According to r²SCAN, HfZrSi (hafnium zirconium silicide) in P-62m has a G of 87.9 GPa, a Young's modulus of 218 GPa, a Poisson ratio of 0.24, a crystal density of 8.53 g/cm³, a bulk modulus of 139 GPa and a universal anisotropy index A^U of 0.19.

At the r²SCAN level, Cu3(OH)2F4 in P21/c shows a G of 31.4 GPa, a Young's modulus of 81.2 GPa, a Poisson ratio of 0.29, a crystal density of 4.49 g/cm³, a bulk modulus of 61.6 GPa and a universal anisotropy index A^U of 0.53.